DFT results

Formula; Space group; Functional; Highest mode slope [cm-1/GPa]; Highest mode Gruneisen parameter; Least Gruneisen parameter of modes from 50 cm-1; Bulk modulus [GPa]
TiB; Pnma; r²SCAN; 4.0; 1.10; 1.04; 215
Ag4SiO4; P42/n; r²SCAN; 5.5; 0.41; -1.1; 66
Mo-Ru compound MoRu3; Pmm2; r²SCAN; 1.9; 2.60; 1.4; 316
HgCd2O3 (mercury cadmium oxide); R-3m; r²SCAN; 6.1; 0.98; 0.3; 106
In3GaO6; R-3; r²SCAN; 5.4; 1.41; 0.3; 177
HfAl4C4; P-3m1; r²SCAN; 5.8; 1.24; 0.4; 188
SrNi2Al9; P6/mmm; r²SCAN; 7.9; 1.50; 0.85; 88
chalcopyrite InLiTe2; -; r2SCAN+rVV10; 26.3; 2.21; -0.5; 28
Ni2LaAsN; Cmcm; r²SCAN; 6.0; 1.69; 1.01; 148
L21 SnMnPd2; -; r²SCAN; 3.1; 2.47; 2.4; 141
Y3MgO; Pm-3m; r²SCAN; 10.7; 2.22; 0.2; 73
CsSb2F7; C2/c; r²SCAN; -4.0; -0.08; -0.26; 12